DFT results

At the DFT (r2SCAN) level, Y3IrTe2 [C2/m] shows a unit cell volume of 671.0 Å³ and a number of formula units Z of 4.

At the DFT (r2SCAN) level, In7GeIrO7 [R3m] shows a volume of the conventional unit cell (hexagonal axes) of 785.8 Å³ and a number of formula units Z of 3.

At the PET-OMAD-S (machine-learned potential) level, rock-salt aluminium arsenide shows a cell volume V of 144.1 Å³ and a number of atoms in the cell of 8.

According to SevenNet-l3i5 (machine-learned potential), Cu2CdGeSe2Te2 [C2] has a unit-cell volume of 424.3 Å³ and a number of formula units Z of 2.